DFT results

Compound, Space group, System, Theory, Remark, Result
ScCu5Zn7, "Imm2, orthorhombic", -, r²SCAN, -, L* (CIELAB colour) 85; CIELAB red-green coordinate a* 2; color parameter b* 14; C* value in CIELAB color space 14
Cu2SiSeS2, "Imm2, orthorhombic", Cu vacancy (VCu), DD-RSH-CAM, -, E(0/-) - E_VBM 0.06 eV; E_CBM - E(0/-) 1.60 eV
Sc2MgO, "R-3m, rhombohedral", -, r²SCAN, -, formation enthalpy -1.58 eV atom⁻¹
TiVMoMn, "P4mm, tetragonal", -, r²SCAN, -, resistivity–mean free path product along the worst axis 56.0 ×10⁻¹⁶ Ω m²
ordered Sn0.125Si0.875, "R3, rhombohedral", -, r²SCAN, without LO-TO splitting, highest-frequency Γ mode without LO–TO splitting 472 cm^-1
ordered In0.25Ga0.25Al0.5P0.5As0.5, "Cm, monoclinic", -, r²SCAN, -, mean atomic volume 22.9 Å³ per atom
Ta3Mo, "P2/m, monoclinic", -, WC, -, density of states within about 0.2 eV of the Fermi energy 1.047 states/eV per atom; Fermi-surface average of vF 4.541 10⁵ m/s
LaYNi4, "F-43m, cubic", -, r²SCAN, "metallic, and in good metals electrons carry most of the heat", B/G 2.91; longitudinal acoustic velocity 4.57 km s⁻¹; shear-wave speed cs 2.22 km s⁻¹; average acoustic velocity 2.49 km s⁻¹; Debye temperature θD 297 K; minimum lattice thermal conductivity 0.80 W/(m·K)
PtNi4, "I4/m, tetragonal", -, MEAM (force field), without LO-TO splitting, highest-frequency Γ mode without LO–TO splitting 257 cm^-1
Sr2PtAs2, "C2/m, monoclinic", -, HSE06, -, computed fundamental gap including spin–orbit effects 0.00 eV
K3In2I5, C2/m, -, r²SCAN, -, formation enthalpy -1.34 eV atom⁻¹
orthorhombic BaTiO3(010) on top of LaRhO3(001), -, -, r2SCAN+rVV10 with HSE06 band edges, -, valence band step from LaRhO3 to BaTiO3 -1.62 eV; conduction band step from LaRhO3 to BaTiO3 -0.250 eV
Bi4Te5S, R-3m, -, r2SCAN+rVV10, -, mean atomic volume 33.6 Å³ per atom
Lu2ZnSb, Amm2, -, LDA, -, formation enthalpy -0.64 eV atom⁻¹
K2GeCl4F2, "C2/m, monoclinic", -, r²SCAN, -, effective mass of holes in the b direction 0.99 mₑ; hole effective mass along [001] 1.4 mₑ; mh* (⊥ bc plane) 23 mₑ
baddeleyite-type HfO2, -, N–H defect pair (N(O)–H(i)), HSE06, the host may rearrange around N_O–H_i(+6); N_O–H_i(+6) may not be converged; the host may rearrange around N_O–H_i(+5); N_O–H_i(+5) may not be converged, E(6+/5+) - E_VBM 0.33 eV; E_CBM - E(6+/5+) 5.36 eV